Simulation summary

1. hexagonal GaP: PBE unit cell volume 83.36 Å³, number of formula units Z 2, volume per atom 20.84 Å³
2. orthorhombic PtCoRh₃Ni₃ [Pmm2]: r²SCAN unit cell volume (8 atoms) 101.4 Å³
3. trigonal Ga₇AlTe₂Se₆ [P3m1]: rev-vdW-DF2 unit cell volume 421.3 Å³, number of atoms in the cell 16
4. orthorhombic Zr₃GaN [Cmcm]: PBEsol unit cell volume 334.5 Å³, number of atoms in the cell 20